DFT results

When Ta4In in C2/m is calculated with r2SCAN, the volume of the conventional unit cell (Z = 2) is 186.7 Å³.